Na4MgSi2Se6 in C2 was studied in r2SCAN, where its rms displacement of Si along the a axis at 298 K equals 0.092 angstrom, its r.m.s. amplitude of vibration of silicon parallel to the b axis at 298 K equals 0.099 angstrom, its rms vibrational amplitude of silicon in the c direction at 298 K equals 0.101 angstrom, its rms displacement of Se along the a axis at 298 K equals 0.114 angstrom, its r.m.s. amplitude of vibration of selenium parallel to the b axis at 298 K equals 0.110 angstrom and its rms vibrational amplitude of selenium in the c direction at 298 K equals 0.110 angstrom.

Within r2SCAN+U, SnVO4 (tin vanadium oxide) in Cmmm is found to have an rms displacement of Sn along the a axis at 298 K of 0.062 angstrom, a r.m.s. amplitude of vibration of tin parallel to the b axis at 298 K of 0.053 angstrom, an rms vibrational amplitude of tin in the c direction at 298 K of 0.047 angstrom, an rms displacement of V along the a axis at 298 K of 0.058 angstrom, a r.m.s. amplitude of vibration of vanadium parallel to the b axis at 298 K of 0.060 angstrom and an rms vibrational amplitude of vanadium in the c direction at 298 K of 0.066 angstrom.

Within r2SCAN+U, AgMo3O6(PO4)2 in P21/m is found to have an rms displacement of Ag along the a axis at 298 K of 0.141 angstrom, a r.m.s. amplitude of vibration of silver parallel to the b axis at 298 K of 0.154 angstrom, an rms vibrational amplitude of silver in the c direction at 298 K of 0.137 angstrom, an rms displacement of Mo along the a axis at 298 K of 0.083 angstrom, a r.m.s. amplitude of vibration of molybdenum parallel to the b axis at 298 K of 0.081 angstrom and an rms vibrational amplitude of molybdenum in the c direction at 298 K of 0.078 angstrom.

Within r2SCAN, CaAgSb (calcium silver antimonide) in Pnma is found to have an rms displacement of Ca along the a axis at 298 K of 0.106 angstrom, a r.m.s. amplitude of vibration of calcium parallel to the b axis at 298 K of 0.108 angstrom, an rms vibrational amplitude of calcium in the c direction at 298 K of 0.111 angstrom, an rms displacement of Ag along the a axis at 298 K of 0.177 angstrom, a r.m.s. amplitude of vibration of silver parallel to the b axis at 298 K of 0.135 angstrom and an rms vibrational amplitude of silver in the c direction at 298 K of 0.120 angstrom.

Within r2SCAN, Ag6CrF12 (silver chromium fluoride) in R-3 is found to have an rms vibrational amplitude of silver in the c direction at 298 K of 0.128 angstrom, a root-mean-square displacement of silver perpendicular to the c axis at 298 K of 0.140 angstrom, an rms vibrational amplitude of chromium in the c direction at 298 K of 0.111 angstrom, a root-mean-square displacement of chromium perpendicular to the c axis at 298 K of 0.111 angstrom, an rms vibrational amplitude of fluorine in the c direction at 298 K of 0.173 angstrom and a root-mean-square displacement of fluorine perpendicular to the c axis at 298 K of 0.171 angstrom.

Hf3Ge (hafnium germanide) in P4_2/n was studied in r2SCAN, where its rms vibrational amplitude of hafnium in the c direction at 298 K equals 0.076 angstrom, its root-mean-square displacement of hafnium perpendicular to the c axis at 298 K equals 0.070 angstrom, its rms vibrational amplitude of germanium in the c direction at 298 K equals 0.068 angstrom and its root-mean-square displacement of germanium perpendicular to the c axis at 298 K equals 0.069 angstrom.

Within r2SCAN, LaBiAl2O6 (lanthanum bismuth aluminum oxide) in Imm2 is found to have an rms displacement of La along the a axis at 298 K of 0.071 angstrom, a r.m.s. amplitude of vibration of lanthanum parallel to the b axis at 298 K of 0.068 angstrom, an rms vibrational amplitude of lanthanum in the c direction at 298 K of 0.072 angstrom, an rms displacement of Bi along the a axis at 298 K of 0.093 angstrom, a r.m.s. amplitude of vibration of bismuth parallel to the b axis at 298 K of 0.067 angstrom and an rms vibrational amplitude of bismuth in the c direction at 298 K of 0.070 angstrom.

Within r2SCAN+rVV10, Zn2TeSe in R3m is found to have an rms vibrational amplitude of zinc in the c direction at 298 K of 0.117 angstrom, a root-mean-square displacement of zinc perpendicular to the c axis at 298 K of 0.120 angstrom, an rms vibrational amplitude of tellurium in the c direction at 298 K of 0.101 angstrom, a root-mean-square displacement of tellurium perpendicular to the c axis at 298 K of 0.104 angstrom, an rms vibrational amplitude of selenium in the c direction at 298 K of 0.101 angstrom and a root-mean-square displacement of selenium perpendicular to the c axis at 298 K of 0.101 angstrom.